DFT results

RuIr3GaGe3 (R3, rhombohedral) was studied in Meep, on r2SCAN+rVV10, where its contrast of the mask's dense lines equals 97.0 % and its mask's difference in best focus between two pitches equals 5.7 nm.